Computed values

An Er<sub>Sr</sub> center in paracelsian-type SrGa<sub>2</sub>Si<sub>2</sub>O<sub>8</sub> (in the growth regime where the defect forms most readily) was studied in r²SCAN with HSE06 band edges, where its energy of formation for net charge +1 with the electron chemical potential at the VBM equals -2.41 eV, its energy of formation for net charge 0 with the electron chemical potential at the VBM equals 2.62 eV and its energy of formation for net charge -1 with the electron chemical potential at the VBM equals 8.16 eV.

PaCm<sub>2</sub>O<sub>6</sub> (Immm) was studied in hybrid DFT (HSE06), where its computed band gap in one spin channel equals 5.12 eV.

Within MS-PBEl, an isolated sheet of In<sub>2</sub>Te<sub>5</sub>(II) (number of layers: 1) (remark: doubtful: it includes the strain energy of another functional's geometry) is found to have a formation energy per atom of -0.2 eV per atom.

Zr<sub>3</sub>PdSb<sub>7</sub> (Pnma) was studied in DFT (r2SCAN), where its average Bader charge of Zr equals 1.46 e, its average Bader charge of Pd equals -0.57 e and its average Bader charge of Sb equals -0.54 e.

Within DFT (r2SCAN), GaO (P41212) is found to have a gravimetric heat capacity (T = 300 K) of 0.455 kJ/(kg K).

Within hybrid DFT (HSE06), CsBiSTe (R3m) is found to have a minimum optical phonon frequency ω<sub>min</sub> at the Γ point (imaginary modes negative) of 35.19 cm^-1.

Ca<sub>2</sub>V(HPO<sub>4</sub>)<sub>2</sub>(PO<sub>4</sub>)·H<sub>2</sub>O (C2/c) was studied in r²SCAN+U, where its formation energy per atom equals -2.4 eV per atom.

Within DFT (r2SCAN), ScAu3 (I4/mmm) is found to have a volume-normalized absorption cross section of a small nanosphere in water (400–700 nm) of 18 μm²/μm³ and a volume-normalized absorption cross section of a small nanosphere in water (700–1350 nm) of 5.9 μm²/μm³.

Within r²SCAN+rVV10 shifted to the HSE06 gap, Na4AgBr5 (Immm) is found to have a refractive index extrapolated to infinite wavelength of 1.78, an ε<sub>∞</sub> of 3.18, a n(589 nm) of 1.82, a static electronic birefringence of 0.017, a refractive-index anisotropy at 589 nm of 0.022 and a V-number of 32.

Within DFT (r2SCAN), double perovskite Sr2MgUO6 is found to have an electric field gradient V<sub>zz</sub> at Sr of -4.45 ×10²¹ V/m², a strontium electric field gradient (EFG) asymmetry parameter of 0.48, a modulus of the strontium nuclear quadrupole coupling e²Qq/h of 32.8 MHz, a highest NQR transition frequency for Sr of 5.37 MHz, an electric field gradient V<sub>zz</sub> at Mg of 0.118 ×10²¹ V/m² and a magnesium electric field gradient (EFG) asymmetry parameter of 0.26.

NaCs2PCl6 (Fm-3m, cubic) was studied in hybrid DFT (HSE06), where its computed min. direct gap equals 3.66 eV and its computed band-gap energy (incl. SOC) equals 3.45 eV.

Ca<sub>2</sub>ZrSi<sub>4</sub>O<sub>12</sub> (P2<sub>1</sub>/m) (300 K) was studied in DFT (r2SCAN), where its third-order anharmonic force in classically sampled thermal configurations as a percent of the harmonic force equals 13, its 4ph percentage of the scattering rate of heat-carrying modes equals 16 and its off-diagonal contribution to lattice thermal conductivity in percent equals 38.